crystal, symmetry, system, theory, result, experiment
NiCu5Pt2, I4/mmm, -, DFT (r2SCAN), a-axis lattice constant 5.183 Å; unit-cell edge length c 7.366 Å; ρ 12.87 g cm⁻³; average nearest-neighbor distance 2.591 Å; minimum first-shell distance around Cu 2.591 Å; first-shell Cu bond distance (max.) 2.598 Å, -
ZrDy2S5, Pnma, -, DFT (r2SCAN), splitting of the top two valence bands 0.12 eV, -
ScZrPdIn, P4mm, -, DFT (r2SCAN), magnitude of CQ(Zr) 5.35 MHz; highest NQR transition frequency for Zr 1.60 MHz; principal component of the electric field gradient at the palladium site 1.70 ×10²¹ V/m²; η of the EFG at Pd 0.00; magnitude of CQ(Pd) 27.1 MHz; highest NQR transition frequency for Pd 8.14 MHz, -
GaAl2BN4, I-42m, -1% biaxial strain in the (001) plane, vdW-DF2, total energy per atom referenced to zero strain 2.251 meV/atom; direction-averaged in-plane stress σip (positive for tension) -3.566 GPa, -
RuPS, P21, -, r²SCAN shifted to the HSE06 gap, "calculated absorption onset energy minus bandgap 0.38 eV; optical absorption edge at 10 μm⁻¹ (direct transitions only) 2.25 eV; linear absorption coefficient (direct transitions, 589 nm) 0.00 per μm; ideal solar cell efficiency for a 0.5 μm thick absorber with direct absorption only 15.2 %", -
CrAlCu2O4, P-3m1, -, r²SCAN+U, magnetic moment per atom 0.00 μ_B/atom, -
ReO3-type AlF3, -, -, DFT (r2SCAN), a-axis lattice constant 3.596 Å; ρ 3.000 g cm⁻³; average nearest-neighbor distance 1.798 Å; average bond length from Al to its 6 closest atoms 1.798 Å, AlF3 (R-3c): density 3.07 g/cm³ (288 to 298 K)
Ti3Ni20B6, Fm-3m, -, DFT (r2SCAN), electron-phonon interaction constant λel-ph 0.30; proportion of the total e-ph coupling strength λ carried by the three lowest-lying branches 6 %; superconducting transition temperature 0.00 K; superconducting critical temperature Tc (anisotropic calculation) 0.00 K; electronic specific heat coefficient γ including electron-phonon enhancement 71 mJ/(K² mol of formula units); N(EF) for both spins 0.80 per eV per atom, -